DFT results

With DFT-r2SCAN, we obtain for MgY<sub>2</sub>HfO<sub>6</sub> (space group R3) a cell volume V (hexagonal axes, 30 atoms) of 380.7 Å³ and a volume per atom of 12.69 Å³.

Calculations on Al<sub>3</sub>NSb<sub>2</sub> (space group P3m1) with DFT-PBE yield a cell volume V of 137.7 Å³ and a number of atoms in the cell of 6.

Calculations on dolomite CaMg(CO<sub>3</sub>)<sub>2</sub> (space group R-3) with revTPSS yield a cell volume V (hexagonal axes) of 324.3 Å³ and a number of formula units Z of 3.

Calculations on BeSnPSb (space group Cc) with DFT-HSE06 yield a cell volume V of 374.5 Å³ and a number of formula units Z of 4.

Calculations on CoCN2 (space group P63/mmc) with DFT-HSE06 yield a cell volume V (Z = 2) of 70.78 Å³.

Calculations on Co<sub>3</sub>GaAl<sub>2</sub> (space group P4/mmm) with MACE-MPA-0 (machine-learned potential) yield a cell volume V of 70.21 Å³ and a number of atoms in the cell of 6.

Calculations on Pt (space group Fm-3m) with DFT-PBEsol yield a cell volume V (4 atoms) of 60.16 Å³.

With DFT-r2SCAN, we obtain for La3Ir2Cu2Ge4 (space group Immm) a cell volume V (Z = 2) of 446.6 Å³.